## La₂Pd₅Ag (space group No. 139)
DFT-r2SCAN results
C11: 171 GPa
C12: 75.8 GPa
C13: 84.3 GPa
C33: 173 GPa
C44: 46.6 GPa
C66: 44.0 GPa